tetragonal Ca$_2$LaSn (P4/mmm, tetragonal)
functional: r2SCAN
states at Fermi level with spin-orbit coupling: 0.54 per eV per atom

Y2BiO2 (I4/mmm)
functional: r2SCAN
states at Fermi level with spin-orbit coupling: 0.13 per eV per atom

Zr3Te4S2 (P3m1)
functional: r2SCAN+rVV10
states at Fermi level with spin-orbit coupling: 0.14 per eV per atom

hexagonal In$_3$PdPt$_2$Y$_3$ (P-62m, hexagonal)
functional: r2SCAN
states at Fermi level with spin-orbit coupling: 0.58 per eV per atom

hexagonal AuGaSr (P6$_3$/mmc, hexagonal)
functional: r2SCAN
states at Fermi level with spin-orbit coupling: 0.55 per eV per atom

Fe2Rh6Ir (C2/m)
functional: r2SCAN
states at Fermi level with spin-orbit coupling: 1.05 per eV per atom
cohesive energy with spin-orbit coupling: 5.29 eV/atom

hexagonal AuNiSe$_2$ (P6$_3$/mmc, hexagonal)
functional: r2SCAN
states at Fermi level with spin-orbit coupling: 0.28 per eV per atom

Hf2ZrNiPd3As4 (Pm)
functional: r2SCAN
states at Fermi level with spin-orbit coupling: 0.10 per eV per atom